| crystal | symmetry | functional | result |
|---|---|---|---|
| Sr₂GeO₄ | P2₁/c | r²SCAN | electron density of states mass 0.41 m_e; effective density of conduction states at 300 K 6.6e+18 per cm³; distance to the next conduction band 1.39 eV; hole mass 12 m_e; hole density of states mass 17 m_e; effective density of valence states at 300 K 1.7e+21 per cm³ |
| CuMgO2 | I41/amd | r²SCAN | electron density of states mass 8.6 m_e; effective density of conduction states at 300 K 6.4e+20 per cm³; distance to the next conduction band of its spin 0.00 eV; hole mass 2.5 m_e; hole density of states mass 4.8 m_e; effective density of valence states at 300 K 2.6e+20 per cm³ |
| Li2BiPaO6 | R-3 | r²SCAN | electron density of states mass 5.5 m_e; effective density of conduction states at 300 K 3.2e+20 per cm³; distance to the next conduction band 1.20 eV; hole mass 1.3 m_e; hole density of states mass 3.7 m_e; effective density of valence states at 300 K 1.8e+20 per cm³ |
| Na₂MgSiSe₄ | I4̄ | r²SCAN+rVV10 | electron density of states mass 0.26 m_e; effective density of conduction states at 300 K 3.3e+18 per cm³; distance to the next conduction band 0.92 eV; hole mass 2.0 m_e; hole density of states mass 5.4 m_e; effective density of valence states at 300 K 3.1e+20 per cm³ |
| Co(NH3)6(SeCN)Cl2 | C2/m | r²SCAN+rVV10 | electron density of states mass 12 m_e; effective density of conduction states at 300 K 1e+21 per cm³; distance to the next conduction band 0.01 eV; hole mass 4.1 m_e; hole density of states mass 4.3 m_e; effective density of valence states at 300 K 2.2e+20 per cm³ |
| Y2Ag3BiSe6 | C2/m | r²SCAN | electron density of states mass 1.0 m_e; effective density of conduction states at 300 K 2.6e+19 per cm³; distance to the next conduction band 0.62 eV; hole mass 0.32 m_e; hole density of states mass 1.1 m_e; effective density of valence states at 300 K 3e+19 per cm³ |
| NaLiCa₂Cl₆ | R3 | r²SCAN+rVV10 | electron density of states mass 0.48 m_e; effective density of conduction states at 300 K 8.3e+18 per cm³; distance to the next conduction band 0.45 eV; hole mass 4.7 m_e; hole density of states mass 4.7 m_e; effective density of valence states at 300 K 2.6e+20 per cm³ |
| C₅H₄O₂ | Pna2₁ | r²SCAN+rVV10 | electron density of states mass 3.8 m_e; effective density of conduction states at 300 K 1.9e+20 per cm³; distance to the next conduction band 0.00 eV; hole mass 25 m_e; hole density of states mass 22 m_e; effective density of valence states at 300 K 2.6e+21 per cm³ |
| TlMnInF₆ | P3̄1c | r²SCAN+U | electron density of states mass 0.39 m_e; effective density of conduction states at 300 K 6.1e+18 per cm³; distance to the next conduction band of its spin 0.65 eV; distance to the conduction bottom of the other spin 0.19 eV; hole mass 5.5 m_e; hole density of states mass 4.0 m_e |
| CaZn2TcN4 | Pmn21 | r²SCAN | electron density of states mass 6.4 m_e; effective density of conduction states at 300 K 4.1e+20 per cm³; distance to the next conduction band of its spin 0.00 eV; hole mass 1.7 m_e; hole density of states mass 4.1 m_e; effective density of valence states at 300 K 2.1e+20 per cm³ |
| Li₄Ag₃SrF₁₂ | Im3̄ | r²SCAN | electron density of states mass 49 m_e; effective density of conduction states at 300 K 8.6e+21 per cm³; distance to the next conduction band of its spin 0.00 eV; distance to the conduction bottom of the other spin 3.59 eV; distance to the next valence band of its spin 0.00 eV; distance to the valence top of the other spin 0.50 eV |
| Rb₂AgCoO₄ | Amm2 | r²SCAN+U | electron density of states mass 2.0 m_e; effective density of conduction states at 300 K 7.2e+19 per cm³; distance to the next conduction band of its spin 0.64 eV; hole mass 49 m_e; hole density of states mass 26 m_e; effective density of valence states at 300 K 3.4e+21 per cm³ |